Computed values

Within WC, orthorhombic Sb₂GaP₂As (space group Imm2, orthorhombic) is found to have a volume of the unit cell (Z = 2) of 316.5 Å³ and a volume per atom of 26.38 Å³.
Within HSE, orthorhombic Fe₂Rh₅Si (space group Pbam, orthorhombic) is found to have a volume of the unit cell (Z = 2) of 212.7 Å³.